Q: What does r²SCAN give for Sc16RhGa6Al9 (Fm-3m)?
A: The average volume per atom is 18.8 Å3/atom.

Q: What does rev-vdW-DF2 give for BaS₂Tl₂ (R3̄m, no. 166)?
A: The average volume per atom is 31.3 Å3/atom.

Q: What does BEEF-vdW give for Cs₂SiZn (Cmcm, no. 63) (-3% biaxial strain in the (001) plane)?
A: The average volume per atom is 39.1 Å3/atom.

Q: What does rVV10 give for CdCl₆Nb₂ (C2/m, no. 12)?
A: The average volume per atom is 22.3 Å3/atom.

Q: What does MACE-MPA-0 (machine-learned potential) give for MgPb₂S₄Sn (C2/m, no. 12) (at 3 GPa)?
A: The average volume per atom is 23.1 Å3/atom.

Task: estimate the SevenNet-0 (machine-learned potential) result for MgHg3S4 (R3m) (+3% biaxial strain in the (11-20) plane).
Answer: average volume per atom 26.8 Å3/atom

Q: What does r2SCAN+rVV10 give for AgSe₂Y (R3̄m, no. 166)?
A: The average volume per atom is 30.0 Å3/atom.

Task: estimate the r²SCAN result for BaMg9Rh2 (I41/amd).
Answer: average volume per atom 22.3 Å3/atom

Q: What does HSE06+D3 give for Hf₂S₆Ti (P3̄m1, no. 164) (+1% biaxial strain in the (0001) plane)?
A: The average volume per atom is 22.0 Å3/atom.

Q: What does HSE06 give for Ce3N4 (I-43d)?
A: The average volume per atom is 14.2 Å3/atom.

Task: estimate the HSE06 result for Hg₄Mg₃Se₇ (R3m, no. 160) (R3m order with 29% unlike pairs).
Answer: average volume per atom 28.1 Å3/atom

Q: What does PBEsol give for Cu2InAlO4 (P2/m)?
A: The average volume per atom is 11.7 Å3/atom.

Task: estimate the r²SCAN result for Ni₃Pt₇ (R3̄m, no. 166).
Answer: average volume per atom 14.2 Å3/atom

Q: What does HSE06 give for CsInMo₂O₈ (P3̄m1, no. 164) (-1.2% uniaxial strain along [11-20])?
A: The average volume per atom is 20.6 Å3/atom.

Task: estimate the r2SCAN-L result for Al₂Ga₂Sc (I4/mmm, no. 139).
Answer: average volume per atom 17.7 Å3/atom

Q: What does r²SCAN give for Fe₆Hf₅Zr (Cmmm, no. 65)?
A: The average volume per atom is 15.5 Å3/atom.